First-principles data

We ran PET-MAD-S 1.6 (machine-learned potential) on PtSeO4 [I-4] and found that its G_Hill is 38.61 GPa, its E_VRH is 94.86 GPa, its elastic constant C11 is 205.4 GPa, its elastic constant C12 is -17.49 GPa, its elastic constant C13 is 38.95 GPa and its elastic constant C33 is 54.89 GPa.
When amorphous Hf–Zr–O–N (24.3 at.% Hf, 13.1 at.% Zr, 38.2 at.% O and 24.4 at.% N) is calculated with r²SCAN+rVV10 (remark: a learned potential made the glass), the harmonic lattice specific heat C_V at 500 K is 0.343 kJ/(kg K) and the harmonic lattice specific heat C_V at 600 K is 0.354 kJ/(kg K).
When WTlOI2Br2 [C2/m] is calculated with HSE06 hybrid DFT, the average DOS within approximately ±0.4 eV of the Fermi level is 0.356 states/eV per atom.
When Heusler YPd2Sb is calculated with r2SCAN meta-GGA, the V/N is 19 Å³ per atom.
When Sb2TeSe2 [R3m] is calculated with HSE06 with spin–orbit coupling, the intrinsic a-axis conductivity per unit relaxation time (σ_a/τ) at T = 300 K is 0.0027 ×10¹⁸ per Ω m s, the intrinsic a-axis conductivity per unit relaxation time (σ_a/τ) at T = 600 K is 0.16 ×10¹⁸ per Ω m s, the intrinsic a-axis conductivity per unit relaxation time (σ_a/τ) at T = 900 K is 0.95 ×10¹⁸ per Ω m s, the undoped conductivity σ along lattice vector c divided by scattering time τ at 300 K is 0.0015 ×10¹⁸ per Ω m s, the undoped conductivity σ along lattice vector c divided by scattering time τ at 600 K is 0.081 ×10¹⁸ per Ω m s and the undoped conductivity σ along lattice vector c divided by scattering time τ at 900 K is 0.44 ×10¹⁸ per Ω m s.
We ran r²SCAN with HSE06 band edges on Al on Zn's site in Mg2ZnS3 [Cc] (remark: further charges may be stable) and found that its unpaired-electron count n_unp at a net charge of +1 is 0.00 and its unpaired-electron count n_unp at a net charge of 0 is 1.
When TaFeIr2 [P4/mmm] is calculated with r2SCAN meta-GGA, the intensity reflection coefficient at 450 nm is 58 %, the intensity reflection coefficient at 550 nm is 54 %, the intensity reflection coefficient at 633 nm is 53 % and the intensity reflection coefficient at 650 nm is 53 %.
We ran r2SCAN meta-GGA on LaTiNbIr2 [I-4m2] and found that its N(E_F) including spin-orbit coupling is 0.55 per eV per atom and its cohesive energy with SOC is 6.31 eV atom⁻¹.
When Ta6CrRh [I4/mmm] is calculated with r2SCAN meta-GGA, the shear modulus μ is 84.3 GPa, the modulus of elasticity in tension is 225 GPa, the transverse contraction ratio is 0.33, the theoretical density is 15.5 g/cm^3, the incompressibility K is 223 GPa and the universal anisotropy index A^U is 0.03.
When SrMgAgAu [R3m] is calculated with r2SCAN meta-GGA, the Drude plasma frequency is 5.63 eV, the root-mean-square Fermi velocity is 8.37 ×10⁵ m/s, the figure of merit ρ_0λ is 13.8 ×10⁻¹⁶ Ω m², the plasma frequency along the direction where it is lowest is 3.92 eV, the plasma frequency along the direction where it is highest is 6.32 eV and the product of bulk resistivity and mean free path (ρ_0λ) along the optimal axis is 11.3 ×10⁻¹⁶ Ω m².
When TiNbGa6 [P4/mmm] is calculated with r2SCAN meta-GGA, the ρλ along the worst axis is 31.2 ×10⁻¹⁶ Ω m².
We ran r2SCAN meta-GGA on Y2AuAl2 [P4/mbm] and found that its V_zz(Y) is -5.24 ×10²¹ V/m², its EFG asymmetry parameter η at the Y site is 0.41, its V_zz(Al) is -2.18 ×10²¹ V/m², its EFG asymmetry parameter η at the Al site is 0.18, its magnitude of C_Q(Al) is 7.72 MHz and its max. NQR freq. (Al) is 2.30 MHz.
We ran HSE06 hybrid DFT on the (0001) surface of 1T-HfS2 [P-3m1] (ending in S over Hf, from the bulk band edges) and found that its surface electron affinity (EA) is 5.0 eV.
We ran r²SCAN+rVV10 on Po2Se [P63mc] and found that its V_zz(Se) is -1.44 ×10²¹ V/m² and its EFG asymmetry parameter η at the Se site is 0.00.
When a Ga monovacancy in SrGaTaO5 [C2/c] is calculated with r²SCAN with HSE06 band edges (remark: further charges may be stable), the unpaired-electron count n_unp at a net charge of +3 is 0.00, the unpaired-electron count n_unp at a net charge of +2 is 1, the unpaired-electron count n_unp at a net charge of -2 is 1 and the unpaired-electron count n_unp at a net charge of -3 is 0.00.
When Hf6WBi2 [P-62m] is calculated with r2SCAN meta-GGA, the Bader partial charge averaged over Hf sites is 0.96 e, the Bader partial charge averaged over W sites is -2.48 e and the Bader partial charge averaged over Bi sites is -1.64 e.
When BaSrAuAs [F-43m] is calculated with r²SCAN+rVV10 shifted to the HSE06 gap, the linear absorption coefficient (direct transitions, 589 nm) is 46 per μm and the ideal solar cell efficiency for a 0.5 μm thick absorber with direct absorption only is 19.1 %.
We ran DFT (PBEsol) on Mn2CoGa [F-43m] (remark: doubtful) and found that its V/N is 12 Å³ per atom.
When AgPdCl2F4 [P-1] is calculated with r2SCAN meta-GGA, the compression modulus is 36 GPa.
We ran r²SCAN+rVV10 on rhombohedral RbYS2(10-14) deposited on orthorhombic CsS(010), coincidence cell 3 and found that its ideal work of separation is 0.342 J/m^2, its minimum interfacial distance is 2.88 angstrom and its interface dipole potential is 0.388 eV.
We ran r²SCAN+rVV10 on C6H8AgBrN2 [P21/c] and found that its C46 is -0.1 GPa.
We ran HSE06 hybrid DFT on CsBr3 [Pnma] and found that its electronic contribution to the dielectric constant is 3.42, its refractive index is 1.85, its linear birefringence is 0.398, its reflectivity below the band gap is 0.089 and its clamped-ion polarisability is 16.2 Å³ per formula unit.
When MgZn5Se6 [Cm] is calculated with r²SCAN+D3(BJ), the enthalpy of formation is -0.9 eV atom⁻¹.
When hexagonal NbN(10-10) deposited on tetragonal CuBSe2(110) is calculated with r²SCAN+rVV10 (remark: this method failed a lab check: work of separation), the ideal work of separation is 0.99 J/m^2.
When the SrZnBi2(1 0 5) surface [I4/mmm] is calculated with r²SCAN+rVV10, the surface energy per unit area is 0.6 J/m^2.
When Fm-3m Cu(111) on P63/mcm Sc5Ge3(0001) is calculated with r²SCAN+rVV10, the ideal work of separation is 2.65 J/m^2, the minimum interfacial distance is 2.39 angstrom and the ΔΦ (Cu relative to Sc5Ge3) is 2.27 eV.
We ran r2SCAN meta-GGA on ScMgB4 [Pmma] and found that its net spin moment is 0.0 μB per atom.
When Li16Cu5Al11 [P-4m2] is calculated with r2SCAN meta-GGA, the plasma energy (minimum over polarisation directions) is 5.29 eV, the intermediate-to-maximum principal plasma frequency ratio is 1, the solar-weighted absorptance of a planar surface is 29 %, the daylight transmittance at a film thickness of 10 nm is 64 %, the localized surface plasmon resonance quality factor −ε_1/ε_2 at 633 nm is 1.94 and the reflectivity at 633 nm is 70 %.
We ran PBEsol+DMFT on Pt5Ni [Amm2] and found that its computed band-gap energy is 0.0 eV.
When GeBr4 [P21/c] is calculated with r²SCAN+rVV10, the shortest Ge–Br bond length is 2.28 angstrom.
When Cu2ZnI2Cl2 [Cmm2] is calculated with DFT-LDA, the v_t (polycrystal) is 1.687 km/s, the Debye temperature from elastic wave velocities is 194.5 K and the excess enthalpy over a mechanical mixture of P-42m Cu2ZnI4 and P-42m Cu2ZnCl4 is 20.15 meV atom⁻¹.
When a Cu monovacancy in AgCuCdSiTe4 [I-4] (under the most favorable growth conditions for the defect) is calculated with r²SCAN+rVV10 with HSE06 band edges, the formation energy E_f of the defect with charge 0 for a Fermi level at the top of the valence band is 0.33 eV and the formation energy E_f of the defect with charge -1 for a Fermi level at the top of the valence band is 0.37 eV.